Computed values

[r2SCAN] SnZnAg2 (space group I-4m2): unit cell volume (Z = 2) = 148.1 Å³
[PBEsol] FeBiO3 (space group R3m): unit cell volume (hexagonal axes, 15 atoms) = 185.4 Å³
[PET-OMat-S (machine-learned potential)] CrCu2Pd (space group Fm-3m) (remark: not the ground state): unit cell volume (16 atoms) = 221.5 Å³
[vdW-DF-cx] CuMo (space group P4/mmm): unit cell volume (2 atoms) = 26.91 Å³, volume per atom = 13.45 Å³
[rMS-RPBEl] ZnPtSc (space group Cmcm): unit cell volume (12 atoms) = 207.8 Å³, volume per atom = 17.31 Å³
[r2SCAN+rVV10] Y2C6Te3 (space group P-3m1): unit cell volume (11 atoms) = 228.8 Å³
[PBE+D3(BJ)] W4SSe7 (space group P3m1): unit cell volume = 236.3 Å³, number of formula units Z = 1
[r2SCAN] Fe2MnCr (space group Immm): unit cell volume (Z = 2) = 99.28 Å³